Computed values

Calculations on tetragonal ordered GeAs0.25P0.75 [I4mm] (at 3 GPa) with MACE-MPA-0 (machine-learned potential) yield a lowest q = 0 optical phonon frequency ν_opt (minus sign if imaginary) of 80.46 1/cm.
With PBEsol on HSE06 bands + SOC, we obtain for rhombohedral ZnSiN2 (zinc silicon nitride) [R3m] (at 5 GPa) a direction-averaged μe at 300 K of 314.9 cm² V⁻¹ s⁻¹, an ab-plane electron mobility μe at T = 300 K of 354.9 cm² V⁻¹ s⁻¹ and a c-axis electron mobility μn (300 K) of 235.0 cm² V⁻¹ s⁻¹.
With r²SCAN, we obtain for monoclinic Ca1 F6 Nb1 [C2/m] an effective density of states at the valence band edge at 300 K of 2.4e+21 cm^-3.
With r²SCAN, we obtain for trigonal Ba1 O6 Sn1 Te1 [P312] a shortest Te–O bond length of 1.94 Å, a shortest Sn–O bond length of 2.07 Å and a shortest Ba–O bond length of 2.71 Å.
With r2SCAN + SOC, we obtain for CB electrons in grossite (monocalcium dialuminate) a Seebeck coefficient S at T = 900 K and doping concentration 1e+18 cm⁻³ of -536 μV K⁻¹, a Seebeck coefficient S at T = 900 K and doping concentration 1e+19 cm⁻³ of -340 μV K⁻¹ and a Seebeck coefficient S at T = 900 K and doping concentration 1e+20 cm⁻³ of -158 μV K⁻¹.
Calculations on C15H15O2RuS [P-1] with r2SCAN+rVV10 yield a me* of 20.00 m_0.
Calculations on CeGdAl2O6 [Imm2] with r2SCAN+U yield a mean net atomic charge of Ce from Bader analysis of 2.13 e, a mean net atomic charge of Gd from Bader analysis of 2.16 e, a mean net atomic charge of Al from Bader analysis of 2.59 e and a mean net atomic charge of O from Bader analysis of -1.58 e.
With HISS, we obtain for orthorhombic Ag1 Al2 Mg1 Sr1 [Imm2] a calculated band gap Eg of 0.00 eV.
Calculations on orthorhombic Co1 Pt5 Rh4 [Pmmm] with r2SCAN + SOC yield an orbital moment μL of Co for b-axis magnetisation of 0.100 μB.
With HSE, we obtain for trigonal Cd1 Cl6 Tc1 [P-31m] a calculated smallest direct band-gap energy Eg,dir of 2.99 eV.
With r²SCAN, we obtain for orthorhombic Ag6 Au6 Ca1 [Immm] a density of states at the Fermi energy including spin-orbit interaction of 0.28 per eV per atom.
With HSE, we obtain for rhombohedral Hg1 Mg1 S1 Se1 [R3m] a calculated smallest direct band-gap energy Eg,dir of 1.24 eV and a calculated band gap in the presence of spin-orbit coupling of 1.12 eV.
Calculations on tetragonal Cu5 La4 Y1 [P4/mmm] with r²SCAN (remark: metallic, and in good metals electrons carry most of the heat) yield a bulk modulus divided by modulus of rigidity of 2.53, a longitudinal acoustic velocity of 3.66 km s⁻¹, a shear wave velocity of 1.86 km s⁻¹, an average acoustic velocity of 2.08 km s⁻¹, a Debye temperature of 217 K and a glass limit of κ_lat of 0.50 W m-1 K-1.
Calculations on tetragonal Rh2 Ta1 Zn1 [I4/mmm] with r²SCAN yield an electron–phonon coupling constant λ of 0.25, a relative contribution of the three lowest phonon branches to λ of 53 %, a superconducting critical temperature Tc of 0.00 K, an anisotropic superconducting transition temperature of 0.00 K, an electronic heat capacity coefficient renormalised by electron-phonon coupling of 3.3 mJ/(K² mol of formula units) and a D(EF) including both spins of 0.28 per eV per atom.
Calculations on monoclinic Fe1 Sc1 Si2 Zr1 [C2/m] with r²SCAN yield a highest spin moment in any atom-centred sphere of 2.00 μB.
With r2SCAN+U+rVV10, we obtain for Tl3In3CrBr8 [C2/m] a conduction-band effective mass along b of 24 m_0 and an effective electron mass in the c direction of 24 m_0.
Calculations on rhombohedral O6 Si2 Sn1 Zn1 [R3] (on the lattice of SnZnGe2O6) with N12-SX yield a calculated Eg (direct) of 4.326 eV.
With r2SCAN+rVV10, we obtain for monoclinic Mn1 Se4 Te1 [C2/m] a density of states at the Fermi energy including spin-orbit interaction of 0.24 per eV per atom.
With r²SCAN, we obtain for Ac(SO4)F [C2/m] a me* of 0.52 m_0.
With PET-MAD-S 1.6 (machine-learned potential), we obtain for tetragonal Cd3 Se4 Sn1 [I4/mmm] (-2% biaxial strain in the (001) plane) a cell volume per atom of 23.3 Å3/atom.
With HSE06 + SOC, we obtain for CB electrons in monoclinic ordered Zr0.5Ti0.5Se2 [P2/m] a Seebeck coefficient S at T = 900 K and doping concentration 1e+18 cm⁻³ of 62 μV K⁻¹, a Seebeck coefficient S at T = 900 K and doping concentration 1e+19 cm⁻³ of 6 μV K⁻¹, a Seebeck coefficient S at T = 900 K and doping concentration 1e+20 cm⁻³ of -260 μV K⁻¹ and a Seebeck coefficient S at T = 900 K and doping concentration 1e+21 cm⁻³ of -158 μV K⁻¹.
Calculations on Zr2Pd3Cu4 [C2/m] with r²SCAN yield a Zr 4d PDOS per atom integrated over occupied states of 3.1, a centroid of the occupied Zr 4d PDOS (EF = 0) of -2.97 eV, a Pd 4d PDOS per atom integrated over occupied states of 9.3, a centroid of the occupied Pd 4d PDOS (EF = 0) of -3.65 eV, a Cu 3d PDOS per atom integrated over occupied states of 9.7 and a centroid of the occupied Cu 3d PDOS (EF = 0) of -3.14 eV.
With PBEsol+DMFT, we obtain for trigonal VTe2 (vanadium(IV) telluride) [P-3m1] (on the lattice of SnTe2) a maximum dynamically screened moment of a d shell in the paramagnetic state of 2.390 μB and a largest instantaneous d-shell magnetic moment of 2.733 μB.
With r²SCAN, we obtain for RhAu2Sn4 [C2/m] a Sn 5p PDOS per atom integrated over occupied states of 2.5 and a centroid of the occupied Sn 5p PDOS (EF = 0) of -3.17 eV.